Calculations on Cs₂NbSeCl₅ in I4mm, no. 107 with hybrid DFT (HSE06) yield a unit cell volume of 604.8 Å³, a number of formula units Z of 2 and a volume per atom of 33.60 Å³.
Calculations on Cu₂PdCo₄Pt in P4/mmm, no. 123 with EAM (force field) (remark: doubtful: it relaxed to a cell whose proportions differ from the given one's by over 8%) yield a unit cell volume (Z = 1) of 96.84 Å³.